Crystal & Symmetry & Case & Functional & Net magnetic moment [μB/atom] \\
\hline
hexagonal IrCo (11$\bar{2}$0) surface & #187 & 7.9 Å thick film & DFT-HSE06 & 1.40 \\
monoclinic Zr$_{2}$Mn$_{3}$Fe & #5 & - & DFT-r2SCAN & 0.00 \\
Na3LiU3S8 & R-3m & - & DFT-r2SCAN & 0.40 \\
monoclinic Hf$_{2}$VTe$_{6}$ & #12 & - & rev-vdW-DF2 & 0.17 \\